Computed values

Mg₁₄CuGa [P6̄m2] / r2SCAN / mean interband ε2 from 800 to 2500 nm: 84
Y3AgIn5 [P-62m] / r2SCAN / mean interband ε2 from 800 to 2500 nm: 31
Hf₅Ru₆Zn [Immm] / r2SCAN / mean interband ε2 from 800 to 2500 nm: 22
RhPtZn₄Si₂ [P6̄m2] / r2SCAN / mean interband ε2 from 800 to 2500 nm: 11
La₄SbS₃ [Pmmm] / r2SCAN+rVV10 / mean interband ε2 from 800 to 2500 nm: 7.0
Ca₃Ag₄Bi₄ [Immm] / r2SCAN+rVV10 / mean interband ε2 from 800 to 2500 nm: 10
ScNiAl₄ [Cmcm] / r2SCAN / mean interband ε2 from 800 to 2500 nm: 38
Y₂CoPtSi₄ [Amm2] / r2SCAN / mean interband ε2 from 800 to 2500 nm: 26